When monoclinic Li₂Sn(OH)₆ [P2₁/c, #14] is calculated with r²SCAN, the highest LO frequency of the IR-active modes is 3633 1/cm.
When monoclinic Ag(NO₃)₂ [P2₁/c, #14] is calculated with r2SCAN+rVV10 and HSE06, the highest LO frequency of the IR-active modes is 1529 1/cm.
We ran r2SCAN and r2SCAN+rVV10 on monoclinic AuBrF₆ [P2₁, #4] and found that its highest LO frequency of the IR-active modes is 659 1/cm.
We ran r2SCAN and r2SCAN+rVV10 on Ba3BiP [Pnma] and found that its highest LO frequency of the IR-active modes is 244 1/cm.
We ran r2SCAN and r2SCAN+rVV10 on AgTaO(SeO3)2 [Cmcm] and found that its highest LO frequency of the IR-active modes is 883 1/cm.
When rhombohedral CaC₂S₂O₆F₆ [R3̄, #148] is calculated with r2SCAN and r2SCAN+rVV10, the highest LO frequency of the IR-active modes is 1311 1/cm.
When triclinic Mg₃Fe₃(PO₄)₄ [P1, #1] is calculated with r2SCAN+U and HSE06, the highest LO frequency of the IR-active modes is 1172 1/cm.
We ran r2SCAN and r2SCAN+rVV10 on monoclinic MgPSeS₂ [C2/m, #12] and found that its highest LO frequency of the IR-active modes is 593 1/cm.
We ran r2SCAN and HSE06 on monoclinic RbEu(SO₄)₂ [C2/c, #15] and found that its highest LO frequency of the IR-active modes is 1230 1/cm.
We ran r2SCAN+U and HSE06 on barbosalite (Fe₃(PO₄)₂(OH)₂) and found that its highest LO frequency of the IR-active modes is 3490 1/cm.
We ran r²SCAN on titanite-type CaSi₂O₅ and found that its highest LO frequency of the IR-active modes is 1053 1/cm.
When monoclinic NH₄NaPO₃F·H₂O [Pc, #7] is calculated with r2SCAN and r2SCAN+rVV10, the highest LO frequency of the IR-active modes is 3613 1/cm.
We ran r2SCAN+U and HSE06 on Ni2GaSbO6 [R3] and found that its highest LO frequency of the IR-active modes is 718 1/cm.
We ran r2SCAN+U and HSE06 on ZnCrSF5 [P1] and found that its highest LO frequency of the IR-active modes is 650 1/cm.
When tetragonal Cd₄BeTe₅ [I4̄, #82] is calculated with r2SCAN and r2SCAN+rVV10, the highest LO frequency of the IR-active modes is 423 1/cm.
When orthorhombic MnSeO₄ [Pnma, #62] is calculated with r2SCAN+U and HSE06, the highest LO frequency of the IR-active modes is 946 1/cm.
We ran r2SCAN and r2SCAN+rVV10 on orthorhombic BaSrZnAs₂ [Cmc2₁, #36] and found that its highest LO frequency of the IR-active modes is 209 1/cm.
We ran r2SCAN and r2SCAN+rVV10 on trigonal SrSn₂Te₃ [P3̄m1, #164] and found that its highest LO frequency of the IR-active modes is 161 1/cm.
When monoclinic ordered Rb₀.₅Na₃.₅CoO₃ [C2/m, #12] is calculated with r2SCAN and HSE06, the highest LO frequency of the IR-active modes is 697 1/cm.
We ran r2SCAN+U and HSE06 on tetragonal GdCrO₄ [I4₁22, #98] and found that its highest LO frequency of the IR-active modes is 939 1/cm.
We ran r²SCAN on ZnBeSe2 [Cm] and found that its highest LO frequency of the IR-active modes is 542 1/cm.
When monoclinic BaSn₂O₃ [C2, #5] is calculated with r²SCAN, the highest LO frequency of the IR-active modes is 695 1/cm.
When orthorhombic YBi₃V₄O₁₆ [C222, #21] is calculated with r²SCAN, the highest LO frequency of the IR-active modes is 938 1/cm.
When orthorhombic CaTiN₂ [Pmmn, #59] is calculated with r²SCAN, the highest LO frequency of the IR-active modes is 875 1/cm.
We ran r2SCAN and r2SCAN+rVV10 on monoclinic C₁₄H₂₀Cl₂N₂Na₂O₇S₂ [C2, #5] and found that its highest LO frequency of the IR-active modes is 3689 1/cm.
When monoclinic SrAlSiN₃ [P2₁, #4] is calculated with r²SCAN, the highest LO frequency of the IR-active modes is 1047 1/cm.
We ran r2SCAN and r2SCAN+rVV10 on monoclinic C₂H₄AgN₅O₅ [Cc, #9] and found that its highest LO frequency of the IR-active modes is 3460 1/cm.
We ran r2SCAN and r2SCAN+rVV10 on monoclinic SrTeSe₂ [Pm, #6] and found that its highest LO frequency of the IR-active modes is 204 1/cm.
When monoclinic CaCu₂F₆ [C2/m, #12] is calculated with r2SCAN and HSE06, the highest LO frequency of the IR-active modes is 592 1/cm.
When hexagonal Dy₃FeGaS₇ [P6₃, #173] is calculated with r2SCAN and HSE06, the highest LO frequency of the IR-active modes is 405 1/cm.
We ran r2SCAN and HSE06 on monoclinic Eu(SO₄)(OH) [P2₁/c, #14] and found that its highest LO frequency of the IR-active modes is 3679 1/cm.
When monoclinic Mn(BF₄)F [C2/c, #15] is calculated with r2SCAN+U and HSE06, the highest LO frequency of the IR-active modes is 1172 1/cm.